Ca2IrN2Rh (Pmmm, no. 47) by HSE06 hybrid DFT -> calculated Eg 0.00 eV
Au4In3Sn3 (P2/c) by r2SCAN meta-GGA -> calculated Eg 0.00 eV
GeSnTe2 (Pm, no. 6) by GW (G0W0 from HSE06) -> calculated Eg 0.33 eV
Ca2Cl2CuO10Po4 (P-1, no. 2) by r2SCAN+U -> calculated Eg 2.43 eV